DFT results

## CsRb2Cu3As2 (space group No. 166)
r²SCAN+rVV10 results
mh* (ab plane): 1.5 m_e
c-axis hole mass mh,c: 0.82 m_e

## Cs2Li2ZrTe4 (space group No. 21)
r²SCAN+rVV10 results
hole mass along the b-axis: 0.63 m_e
c-axis hole mass mh,c: 0.80 m_e
hole effective mass along [100]: 1.0 m_e